| formula | symmetry | theory | result |
|---|---|---|---|
| Y$_2$Ni$_2$BeGe$_2$ | I4/mmm, No. 139 | r²SCAN+rVV10 | volume of the unit cell 233.9 Å³; number of formula units Z 2; volume per atom 16.71 Å³ |
| Sr$_2$NbTiO$_6$ | P4/mmm, No. 123 | GGA-PBEsol | volume of the unit cell 124.3 Å³; number of formula units Z 1 |
| Bi$_2$F$_7$ | P2$_1$/m, No. 11 | r²SCAN+rVV10 | volume of the unit cell (36 atoms) 523.8 Å³ |
| KCaTa$_2$O$_6$ | Cmmm, No. 65 | GAM | volume of the unit cell (20 atoms) 260.2 Å³ |
| In$_2$GaAlSb$_4$ | Pmm2, No. 25 | GGA-PBEsol | volume of the unit cell 253.3 Å³; number of formula units Z 1 |
| Ge3S2Se | Immm | MS1 | volume of the unit cell (12 atoms) 246.0 Å³ |
| Sr3ScRhO6 | R-3c | r²SCAN | volume of the unit cell (hexagonal axes, Z = 6) 895.6 Å³ |
| NaLiSe | P4$_2$/mmc, No. 131 | r²SCAN | volume of the unit cell (Z = 2) 134.0 Å³; volume per atom 22.34 Å³ |
| Ca4NiS6 | R-3c | SCAN+rVV10 | volume of the unit cell (hexagonal axes, Z = 6) 1369 Å³; volume per atom 20.74 Å³ |
| DyAuPd4 | F-43m | HSE | volume of the unit cell 424.3 Å³; number of atoms in the cell 24; volume per atom 17.68 Å³ |
| Ba$_2$ZrTiO$_6$ | P4/mmm, No. 123 | SevenNet-0 (machine-learned potential) | volume of the unit cell 143.3 Å³; number of formula units Z 1; volume per atom 14.33 Å³ |
| ordered Zr$_{0.75}$Ti$_{0.25}$N | Pm-3m, No. 221 | GGA-PBEsol | volume of the unit cell (8 atoms) 90.16 Å³ |
| Er$_{11}$Au$_3$ | P2$_1$/m, No. 11 | GGA-PBEsol | volume of the unit cell (Z = 2) 723.8 Å³; volume per atom 25.85 Å³ |
| WMo3 | C2/m | HSE03 | volume of the unit cell 124.2 Å³; number of formula units Z 2 |
| Ta2VRu3Co3Pt3 | P-1 | PET-OMat-S (machine-learned potential) | volume of the unit cell 166.8 Å³; number of atoms in the cell 12 |
| Cs$_2$CaCl$_4$ | I4/mmm, No. 139 | HSE | volume of the unit cell 510.1 Å³; number of formula units Z 2; volume per atom 36.43 Å³ |